Task: estimate the r2SCAN+U result for NiTiTeO₆ [P3̄1c].
Answer: cell volume 197.1 Å³ and number of formula units Z 2